Simulation summary

Cu₃In₂Ga₃P₂S₆ (I4̄2m) by r2SCAN+rVV10 -> unit cell volume 1285 Å³, number of atoms in the cell 64
Ge₂S₃Te (P3m1) by optB88-vdW -> unit cell volume 137.4 Å³, number of formula units Z 1
Sr2MgCd3 (Cm) by PET-OMat-S (machine-learned potential) -> unit cell volume (12 atoms) 365.2 Å³
SrZnAsF (P4/nmm) by DFT (r2SCAN) -> unit cell volume (8 atoms) 153.7 Å³
Li₇Mn₉Rh₇O₃₂ (R3m) by hybrid DFT (HSE06) -> unit cell volume (hexagonal axes, Z = 3) 1688 Å³
rock-salt MgS (Fm-3m) by PBEsol+D3 -> unit cell volume (8 atoms) 139.0 Å³
SrB6C15N3 (P-6) by DFT (r2SCAN) -> unit cell volume 325.0 Å³, number of atoms in the cell 25
In₄P₂AsSb (I4̄2m) by DFT (r2SCAN) -> unit cell volume 915.7 Å³, number of formula units Z 4, volume per atom 28.62 Å³
Sn₈SSe₆Te (Cmmm) by DFT (PBEsol) -> unit cell volume 848.1 Å³, number of atoms in the cell 32
CaLa2Pt3 (P4/mmm) by PET-OMat-S (machine-learned potential) -> unit cell volume (Z = 1) 142.5 Å³
Ag₄Au₄Cd (I4/mmm) by DFT (r2SCAN) -> unit cell volume (18 atoms) 317.5 Å³, volume per atom 17.64 Å³
VSn2Se6 (P-31m) by rev-vdW-DF2 -> unit cell volume (9 atoms) 218.9 Å³
Ca2PtGeP4 (P-1) by DFT (r2SCAN) -> unit cell volume 993.6 Å³, number of formula units Z 6, volume per atom 20.70 Å³
Mo2Si2O7 (P21/c) by r2SCAN+U -> unit cell volume 256.7 Å³, number of atoms in the cell 22
ZrB12 (Fm-3m) by PET-OMAD-S (machine-learned potential) -> unit cell volume (52 atoms) 399.7 Å³
La₃Pd₃PtGa₄ (Imm2) by hybrid DFT (HSE06) -> unit cell volume 474.7 Å³, number of formula units Z 2
ordered PbSe₀.₅Te₀.₅ (P2/m) by DFT (r2SCAN) -> unit cell volume 385.5 Å³, number of atoms in the cell 12
BaCaPdO₄ (P2/m) by vdW-DF3-opt1 -> unit cell volume (7 atoms) 115.9 Å³
B1 zinc monoxide by DFT-LDA -> unit cell volume (8 atoms) 73.86 Å³
CaZnCo₂F₈ (Cmmm) by r2SCAN+U -> unit cell volume (Z = 2) 302.6 Å³
TaAg₂In (P2/m) by vdW-DF -> unit cell volume 80.27 Å³, number of atoms in the cell 4
K₂FeNp₃O₁₂ (C2/m) by DFT (r2SCAN) -> unit cell volume 616.0 Å³, number of atoms in the cell 36
antiperovskite La3AlN (Pm-3m) by DFT (r2SCAN) -> unit cell volume 132.8 Å³, number of atoms in the cell 5, volume per atom 26.55 Å³
Ba₂YFe₃O₈ (P4/mmm) by DFT (PBEsol) (remark: doubtful) -> unit cell volume 168.0 Å³, number of atoms in the cell 14, volume per atom 12.00 Å³
trilithium niobate (Li₃NbO₄) (I4/mmm) by DFT (r2SCAN) -> unit cell volume (Z = 2) 141.9 Å³, volume per atom 8.871 Å³
Ta₅V (P3̄m1) by MS-PBEl -> unit cell volume (6 atoms) 102.5 Å³
dihafnium silicide (Hf₂Si) (P6̄2m) by PET-MAD-S 1.6 (machine-learned potential) -> unit cell volume 169.3 Å³, number of atoms in the cell 9
Zr₄AlGe (I422) by PET-OMAD-S (machine-learned potential) -> unit cell volume (Z = 2) 237.6 Å³, volume per atom 19.80 Å³
zinc metagermanate (ZnGeO₃) (C2/m) by MACE-MPA-0 (machine-learned potential) -> unit cell volume (20 atoms) 221.1 Å³, volume per atom 11.06 Å³
MnFeB (P4/mbm) by DFT (r2SCAN) -> unit cell volume 114.7 Å³, number of atoms in the cell 12
Sb₂SeS₂ (Pnma) by r2SCAN+rVV10 -> unit cell volume (Z = 4) 525.4 Å³
Pt₇Li (Fm3̄m) by PET-OMat-S (machine-learned potential) -> unit cell volume 483.5 Å³, number of formula units Z 4